{"compound": "rhombohedral Zn5SSe3Te", "space_group": "#160", "method": "r2SCAN", "unit-cell volume (hexagonal axes) [Å³]": 696.0, "number of formula units Z": 3}
{"compound": "orthorhombic CdAlSbSe", "space_group": "#31", "method": "r²SCAN+rVV10", "unit-cell volume (8 atoms) [Å³]": 228.4, "volume per atom [Å³]": 28.55}
{"compound": "C14 ZrMn2", "space_group": "#194", "method": "PBEsol", "unit-cell volume [Å³]": 165.3, "number of formula units Z": 4}
{"compound": "tetragonal Sr2MnRePb4", "space_group": "#119", "method": "PET-OMat-S (machine-learned potential)", "remark": "doubtful: it relaxed to a cell whose proportions differ from the given one's by over 8%", "unit-cell volume (Z = 2) [Å³]": 474.9}
{"compound": "orthorhombic K3Sc2Bi3", "space_group": "#59", "method": "r2SCAN", "unit-cell volume [Å³]": 610.1, "number of formula units Z": 2, "volume per atom [Å³]": 38.13}
{"compound": "trigonal MgBe2P2", "space_group": "#164", "method": "r²SCAN+rVV10", "unit-cell volume [Å³]": 71.00, "number of formula units Z": 1}
{"compound": "monoclinic TaNbW2SeS7", "space_group": "#6", "method": "PBE+D3(BJ)", "unit-cell volume [Å³]": 220.1, "number of formula units Z": 1}
{"compound": "K3Y2RhO6", "space_group": "C2/m", "method": "r2SCAN", "unit-cell volume (24 atoms) [Å³]": 354.2}